Within r2SCAN, orthorhombic RbTl2RuF6 (space group No. 59) is found to have a volume of 20 Å³/atom.